Simulation summary

- rhombohedral Al$_{3}$Mg$_{2}$Ge (#166): DFT (r2SCAN) perceptual lightness L* 92, redness (a*) 0.00, b* 0.00, CIELAB chroma 0.00
- tetragonal AgPdTi (#129): DFT (r2SCAN) width of the hyperbolic frequency range 0.00 eV, ⟨ε$_{2}$^inter⟩ (800–2500 nm) 48
- monoclinic In$_{3}$Sc$_{4}$YN$_{8}$ (#12), $\mathrm{V_{N}}^{×}$ (next to 2 In, 2 Sc and 2 Y), supercell of 32 atoms: hybrid DFT (HSE06) computed largest eigenvalue gap in the neighborhood of the Fermi level 0.329 eV, computed gap between the highest occupied and lowest unoccupied levels 0.000 eV
- monoclinic ordered Hg$_{0.5}$Zn$_{0.5}$Se (#8): r2SCAN+rVV10 stiffness coefficient c$_{44}$ 25.0 GPa, stiffness coefficient c$_{55}$ 20.7 GPa, stiffness coefficient c$_{66}$ 14.3 GPa, stiffness coefficient c$_{15}$ 2.1 GPa, stiffness coefficient c$_{25}$ 6.2 GPa, stiffness coefficient c$_{35}$ -9.2 GPa